Computed values

Crystal; Space group; System; Functional; Remark; Result
monoclinic Se2SnTe2Zr; C2/m, #12; -; rVV10; -; D(E) averaged from about 0.2 eV below to about 0.2 eV above E_F 0.471 states/eV per atom
hexagonal AuC2STa4; P-6m2, #187; -; LDA; -; D(E) averaged from about 0.2 eV below to about 0.2 eV above E_F 0.330 states/eV per atom
monoclinic CGe2MoWY2; Cm, #8; +3% uniaxial deformation along [001]; MGGAC; doubtful: the average over energy may be far from the value at the Fermi level itself, and can even change the other way; D(E) averaged from about 0.2 eV below to about 0.2 eV above E_F 0.256 states/eV per atom
BaIrSnO6; P312; -; mBEEF; not the ground state; "D(E) averaged from about 0.2 eV below to about 0.2 eV above E_F 0.204 states/eV per atom; spin polarisation near the Fermi level 82.82 %; largest single-site spin moment (m_max) 1.494 μ_B"
hexagonal Au4PtSr; P-6m2, #187; -; PBEsol; -; D(E) averaged from about 0.2 eV below to about 0.2 eV above E_F 0.260 states/eV per atom
ScCu3O6; Cmmm; -0.5% uniaxial strain along [010]; PBEsol; -; "D(E) averaged from about 0.2 eV below to about 0.2 eV above E_F 0.676 states/eV per atom; E(ε) − E(0) 0.210 meV/atom; axial stress under uniaxial loading (tensile positive) -1.214 GPa"
InGa3As2Bi2; Pmm2; -; PBEsol; -; D(E) averaged from about 0.2 eV below to about 0.2 eV above E_F 0.066 states/eV per atom
tetragonal AgBiO4Zn; I-4, #82; -; TASK; -; D(E) averaged from about 0.2 eV below to about 0.2 eV above E_F 0.257 states/eV per atom
6R-tantalum(IV) sulfide; R3m, #160; -3% equibiaxial strain in (0001); LDA; -; D(E) averaged from about 0.2 eV below to about 0.2 eV above E_F 0.540 states/eV per atom
cubic GaNi2Ta(110) slab; Fm-3m, #225; d_slab = 6.3 Å; r²SCAN; -; D(E) averaged from about 0.2 eV below to about 0.2 eV above E_F 0.796 states/eV per atom
hexagonal NTi2Zn; P63/mmc, #194; -1.2% uniaxial deformation along [1-100]; PBEsol; -; "D(E) averaged from about 0.2 eV below to about 0.2 eV above E_F 0.557 states/eV per atom; E(ε) − E(0) 1.725 meV/atom; axial stress under uniaxial loading (tensile positive) -3.302 GPa"
rhombohedral C5Nb4Ti; R-3m, #166; -; r²SCAN; -; D(E) averaged from about 0.2 eV below to about 0.2 eV above E_F 0.293 states/eV per atom